Calculated properties

Meep, on r2SCAN with the gap of HSE06 run on Sr2CuFeO3S (P4/nmm) finished: contrast of the reticle's dense line/space pattern = 100 %, mask-induced best-focus difference between two pitches = 13.7 nm
Meep, on r2SCAN+rVV10 run on ThSnS (#129) finished: contrast of the reticle's dense line/space pattern = 95.1 %, mask-induced best-focus difference between two pitches = 6.3 nm
Meep, on r2SCAN+rVV10 run on CdGa₄Bi₄S (#160) finished: contrast of the reticle's dense line/space pattern = 92.6 %, mask-induced best-focus difference between two pitches = 14.0 nm